First-principles data

With DD-RSH-CAM with spin-orbit coupling, we obtain for 1:2 ordered perovskite Ba₃MgNb₂O₉ a theoretical excess of the least direct gap over the band gap by DD-RSH-CAM of 0.23 eV.
With r2SCAN+U, we obtain for Ni₂AlO₄ [Imma] a formation energy of -1.88 eV per atom.
Calculations on Ba(AsF₆)₂ [P1] with r2SCAN+rVV10 yield a mean phonon frequency (Ba) of 95 cm-1, a mean phonon frequency (As) of 346 cm-1 and a mean phonon frequency (F) of 351 cm-1.
Calculations on KLi2AsS4 [I-42m] with r2SCAN yield a static dielectric constant of 7.1.
With r2SCAN+rVV10, we obtain for BaSrOTe [P4/nmm] a bulk over shear modulus of 2.22, a longitudinal sound speed of 3.67 km/s, a transverse sound speed of 1.94 km/s, a mean sound speed of 2.17 km/s, a Debye temperature of 210 K and a minimum lattice thermal conductivity of 0.44 W/(m K).
With SCAN, we obtain for the (11-20) surface of NaBeP [P-6m2] (14.6 Å film) (remark: doubtful: it includes the strain energy of another functional's geometry) a surface energy of 1.00 J/m².
Calculations on AgAl₃ [P2/c] with OFR2 yield a density of states within about 0.2 eV of the Fermi level of 0.333 states/eV per atom.
With r2SCAN+rVV10, we obtain for BaP [Pbca] an energy above hull of 20 meV/atom, a cohesive energy of 4.11 eV/atom and a density of 4.32 g/cm³.